Computed values

| Crystal | Symmetry | System | Theory | Result |
|---|---|---|---|---|
| KBaYSi2O7 | P21/c | P on Si's site, site 4e at 0.33 0.73 0.38, in the growth that favours it most | r2SCAN with HSE06 band edges | defect formation enthalpy with the Fermi energy at midgap -0.12 eV |
| Al3 Ge2 O14 Sb1 Sr3 | P321 | - | r2SCAN | shear modulus G 51.6 GPa; tensile modulus 134 GPa; Poisson ratio 0.30; volumetric mass density 4.59 g/cm3; B 108 GPa; universal elastic anisotropy (A_U) 0.28 |
| Cu2 Sc2 Sn1 | Cmmm | - | r2SCAN | interband imaginary permittivity ε″ at 0.5 eV 50; interband imaginary permittivity ε″ at 0.75 eV 36; interband imaginary permittivity ε″ at 1 eV 25; interband imaginary permittivity ε″ at 1.25 eV 20; interband imaginary permittivity ε″ at 1.5 eV 16; interband imaginary permittivity ε″ at 2 eV 17 |
| Al2 C2 Si1 | P3m1 | spin polarization neglected | r2SCAN | volumetric mass density 2.93 g/cm3; cohesive energy (E_coh) 5.54 eV atom⁻¹; electronic density of states at the Fermi level N(E_F) 0.033 per eV per atom |